Q: What does the Wannier-Mott model (on r²SCAN's masses and permittivity) give for KSnAs (space group P63mc)?
A: The Wannier-Mott exciton radius is 54.9 Å and the exciton binding energy E_b (Wannier–Mott model) is 0.015 eV.